Calculated properties

Crystal	Symmetry	Theory	Volume of the unit cell (12 atoms) [Å³]	Volume per atom [Å³]
orthorhombic ScRhSn	Pnma	HSE06	231.1	19.25